## TaYbSr₂O₆ (space group P2₁/c, #14)
r2SCAN results
energy above hull (E_hull): 0.0 meV/atom
cohesive energy: 6.44 eV/atom
crystal density: 7.51 g/cm^3
ΔEf with SOC: -3.387 eV/atom

## CsK2CeF6 (space group R3)
r2SCAN+U results
energy above hull (E_hull): 46 meV/atom
crystal density: 3.45 g/cm^3

## UAgKS₃ (space group P2₁/m, #11)
r2SCAN+rVV10 results
energy above hull (E_hull): 23 meV/atom
cohesive energy: 4.58 eV/atom
crystal density: 5.21 g/cm^3
ΔEf with SOC: -1.360 eV/atom

## Pb₄Zr₃TiO₁₂ (PZT 75/25) (space group Pm, #6)
r2SCAN results
energy above hull (E_hull): 31 meV/atom
cohesive energy: 6.02 eV/atom
crystal density: 7.84 g/cm^3
ΔEf with SOC: -2.601 eV/atom

## cubic double perovskite BiKRb₂F₆
r2SCAN results
energy above hull (E_hull): 50 meV/atom
cohesive energy: 3.79 eV/atom
crystal density: 4.15 g/cm^3
ΔEf with SOC: -2.739 eV/atom

## Si₃Cl₈ (trisilicon octachloride) (space group F4̄3c, #219)
r2SCAN+rVV10 results
energy above hull (E_hull): 23 meV/atom
cohesive energy: 3.61 eV/atom
crystal density: 2.00 g/cm^3

## Rb3Ce3ZrS8 (space group R-3m)
r2SCAN+rVV10 results
energy above hull (E_hull): 24 meV/atom
cohesive energy: 5.13 eV/atom
crystal density: 3.76 g/cm^3

## Zr₂CrIn₂S₆ (space group C2/m, #12)
r2SCAN results
energy above hull (E_hull): 51 meV/atom
cohesive energy: 4.63 eV/atom
crystal density: 4.17 g/cm^3

## BeSrRbCl₅ (space group C2/c, #15)
r2SCAN+rVV10 results
energy above hull (E_hull): 85 meV/atom
cohesive energy: 3.93 eV/atom
crystal density: 2.52 g/cm^3

## ordered Cd₀.₅Zn₀.₅O (space group Pc, #7)
r2SCAN results
energy above hull (E_hull): 102 meV/atom
cohesive energy: 3.40 eV/atom
crystal density: 6.92 g/cm^3

## CrCo₃Se₄ (space group P4̄3m, #215)
r2SCAN results
energy above hull (E_hull): 123 meV/atom
cohesive energy: 3.81 eV/atom
crystal density: 5.42 g/cm^3

## Cs2Mn(AsO4)(CO3) (space group P21/m)
r2SCAN+U results
energy above hull (E_hull): 34 meV/atom
crystal density: 3.77 g/cm^3